DFT results

At the r²SCAN level, LiSi2BO6 (Ibam) shows a formation energy relative to the convex hull of 13 meV atom⁻¹, an E_coh of 6.25 eV per atom and a density ρ of 2.49 g/cc.

At the HSE level, Cd5MgS6 (C2/m) shows a theoretical Eg of 1.43 eV.

According to PET-OMat-S (machine-learned potential), ReMoPAs3 (Cm) (remark: without LO-TO splitting) has an ω_max(Γ) of 352 cm-1.

According to r2SCAN+U, BaCo3O6 (C2/m) has a conduction-band density-of-states effective mass of 14 m_e, a conduction band effective density of states Nc at 300 K of 1.4e+21 cm⁻³, a separation between the lowest conduction band and the next one of the same spin of 0.18 eV, a hole mass of 4.7 m_e, a valence-band density-of-states effective mass of 6.9 m_e and a valence-band effective DOS at 300 K of 4.5e+20 cm⁻³.

At the r2SCAN+rVV10 shifted to the HSE06 gap level, C14H11O4Rb (C2/c) shows a long-wavelength refractive index of 1.74, an ε∞ of 3.03, a refractive index n (λ = 589 nm) of 1.78, a birefringence Δn at long wavelengths of 0.245, a birefringence at a wavelength of 589 nm of 0.279 and an Abbe's number of 23.

At the r²SCAN level, MgMnZn6 (Pmm2) shows a closest Zn–Zn contact distance of 2.63 angstrom, a shortest Mn–Zn bond length of 2.68 angstrom and a shortest Mg–Zn bond length of 2.78 angstrom.

According to GGA-PBEsol, NaAgCdSiTe4 (I-4) has a CBM effective mass of 0.12 m_e.

According to r²SCAN, Pd3Pt2Zn2 (C2/m) has an average interband dielectric loss factor ε″ over the 800–2500 nm band of 50.

According to r²SCAN, Nb2RuAu (P4/mmm) has a theoretical electronic band gap Eg with SOC included of 0.00 eV.

At the r²SCAN level, WGe2 (Pnma) shows an average W Bader charge of 0.46 e and an average Ge Bader charge of -0.23 e.

According to r²SCAN, TiV2MoO6 (R3) (remark: doubtful) has an a of 5.023 angstrom, a unit-cell parameter c of 14.31 angstrom, a density ρ of 5.445 g/cc, an average distance from each atom to its closest neighbor of 1.980 angstrom, a minimum distance from Ti to its nearest neighbors of 1.922 angstrom and a longest Ti bond length in the first coordination shell of 2.060 angstrom.

At the r2SCAN+rVV10 level, Na2PtO2(011) (Immm) covered by PtSi(100) (Pnma) (remark: this method failed a lab check: work of separation) shows a work of interfacial separation of 1.20 J/m².